Calculations on W₁₄VTa (space group Cmmm) with r2SCAN yield a N(EF) with SOC of 0.33 per eV per atom and a cohesive energy with SOC of 7.46 eV per atom.

Calculations on Sn₂Se₃ (space group Cc) with r²SCAN+rVV10 yield an elastic shear modulus of 9.4 GPa, a Young modulus of 24.4 GPa, a ν of 0.29, a theoretical density of 5.02 g cm⁻³, a K of 18.0 GPa and a Ranganathan–Ostoja-Starzewski anisotropy index of 2.9.